Simulation summary

Task: estimate the r²SCAN+rVV10 result for Mo1 Se1 Te1 [No. 186].
Answer: lowest optical-branch frequency at the BZ center (negative for an imaginary mode) 24.20 cm^-1

Task: estimate the PET-OMat-S (machine-learned potential) result for F2 Ni2 O1 Se2 Sr2 [No. 139] (12 GPa).
Answer: lowest optical-branch frequency at the BZ center (negative for an imaginary mode) 118.3 cm^-1

Q: What does GFN1-xTB (tight binding) give for zinc-blende GaAs [F-43m] (+2.25% shear strain between [001] and [110])?
A: The lowest optical-branch frequency at the BZ center (negative for an imaginary mode) is 208.8 cm^-1.

Task: estimate the HSE06+D3 result for Cl4 Li1 Y1 [No. 12].
Answer: lowest optical-branch frequency at the BZ center (negative for an imaginary mode) 69.98 cm^-1

Q: What does PET-OMat-S (machine-learned potential) give for Lu3Ni2O6 [I4/mmm]?
A: The lowest optical-branch frequency at the BZ center (negative for an imaginary mode) is -37.89 cm^-1.

Task: estimate the r2SCAN result for MgCd3S4 [P3m1].
Answer: lowest optical-branch frequency at the BZ center (negative for an imaginary mode) 35.75 cm^-1

Q: What does r2SCAN give for Ni1 Sb1 Sc2 [No. 38] (in the unit cell of Sc₂NiAs)?
A: The lowest optical-branch frequency at the BZ center (negative for an imaginary mode) is 112.1 cm^-1.

Task: estimate the r²SCAN+D3(BJ) result for Pb1 S2 [No. 166] (remark: doubtful: it relaxed to a cell whose proportions differ from the given one's by over 8%).
Answer: lowest optical-branch frequency at the BZ center (negative for an imaginary mode) 19.65 cm^-1

Q: What does r2SCAN give for alpha-PbO2 [Pbcn]?
A: The lowest optical-branch frequency at the BZ center (negative for an imaginary mode) is 82.52 cm^-1.

Task: estimate the MACE-MPA-0 (machine-learned potential) result for Hf2V2N3 [Imm2].
Answer: lowest optical-branch frequency at the BZ center (negative for an imaginary mode) 111.5 cm^-1

Task: estimate the optB88-vdW result for Nb1 Te2 [No. 160].
Answer: lowest optical-branch frequency at the BZ center (negative for an imaginary mode) 93.25 cm^-1

Task: estimate the SevenNet-0 (machine-learned potential) result for NiAg2In4 [R-3m].
Answer: lowest optical-branch frequency at the BZ center (negative for an imaginary mode) 53.83 cm^-1

Q: What does r2SCAN give for ordered Sn₀.₃₇₅Ge₀.₂₅Si₀.₃₇₅ [No. 156] (1 GPa)?
A: The lowest optical-branch frequency at the BZ center (negative for an imaginary mode) is 35.45 cm^-1.

Q: What does PBEsol give for Ga2 Se1 Te2 [No. 9] ((010) in-plane biaxial strain of -1%)?
A: The lowest optical-branch frequency at the BZ center (negative for an imaginary mode) is 36.16 cm^-1.

Q: What does HSE06 give for Hg2 Mg1 Te4 Zn1 [No. 156] (+2.25% [11-20]/[0001] shear strain)?
A: The lowest optical-branch frequency at the BZ center (negative for an imaginary mode) is 21.09 cm^-1.

Task: estimate the r2SCAN result for chalcopyrite CuGaS₂ [No. 122] (uniaxially strained by -1% along [110]).
Answer: lowest optical-branch frequency at the BZ center (negative for an imaginary mode) 83.75 cm^-1

Q: What does LDA give for orthorhombic GeS [Pnma] (+1.6% uniaxial strain along [001]) (remark: doubtful: it relaxed to a cell whose proportions differ from the given one's by over 8%)?
A: The lowest optical-branch frequency at the BZ center (negative for an imaginary mode) is 55.04 cm^-1.

Q: What does PET-OMat-S (machine-learned potential) give for LiK2AgO2 [I4/mmm]?
A: The lowest optical-branch frequency at the BZ center (negative for an imaginary mode) is 61.36 cm^-1.

Q: What does r2SCAN give for Cr1 Hf2 Mn3 [No. 166] (uniaxially strained by -0.75% along [1-100]) (remark: doubtful)?
A: The lowest optical-branch frequency at the BZ center (negative for an imaginary mode) is 139.3 cm^-1.

Task: estimate the r2SCAN result for Cu1 Rh1 Te4 [No. 10] (8 GPa).
Answer: lowest optical-branch frequency at the BZ center (negative for an imaginary mode) 78.90 cm^-1

Task: estimate the HSE06 result for Ag1 Sr2 [No. 58] (2 GPa).
Answer: lowest optical-branch frequency at the BZ center (negative for an imaginary mode) 34.45 cm^-1

Task: estimate the r²SCAN+D3(BJ) result for I6 V1 Zr1 [No. 162] (remark: not the ground state).
Answer: lowest optical-branch frequency at the BZ center (negative for an imaginary mode) 37.91 cm^-1

Q: What does HSE06 give for Co6 Ge1 Si2 Zn3 [No. 65]?
A: The lowest optical-branch frequency at the BZ center (negative for an imaginary mode) is 144.3 cm^-1.

Task: estimate the r2SCAN result for Cu2 La1 Zn2 [No. 139] ((110) in-plane biaxial strain of +3%).
Answer: lowest optical-branch frequency at the BZ center (negative for an imaginary mode) 88.04 cm^-1